First-principles data

ZrRuRhAl (space group F-43m) was studied in DFT (r2SCAN), where its volume of the conventional unit cell equals 246.2 Å³ and its number of formula units Z equals 4.
Within vdW-DF-cx, LiSbO<sub>2</sub> (space group P4mm) (remark: doubtful: it relaxed to a cell whose proportions differ from the given one's by over 8%) is found to have a volume of the conventional unit cell of 56.33 Å³ and a number of formula units Z of 1.
SnP<sub>2</sub> (space group Pa-3) was studied in DFT (r2SCAN), where its unit cell volume equals 252.9 Å³ and its number of atoms in the cell equals 12.
Ta<sub>3</sub>B<sub>4</sub> (space group Immm) was studied in DFT (PBEsol), where its unit-cell volume equals 143.0 Å³ and its number of atoms in the cell equals 14.